Computed values

formula & space group & method & result \\
\hline
Na$_{3}$KOBr$_{2}$ & No. 71 & MACE-MPA-0 (machine-learned potential) & unit cell volume (14 atoms) 359.8 Å³ \\
W$_{4}$ZrHf & No. 216 & PET-OMat-S (machine-learned potential) & volume of the unit cell (24 atoms) 445.9 Å³ \\
PdCoSi & No. 216 & r2SCAN & cell volume 162.3 Å³; number of formula units Z 4 \\
Pd2AuTe6 & P-31m & r2SCAN & volume of the conventional unit cell 228.0 Å³; number of atoms in the cell 9 \\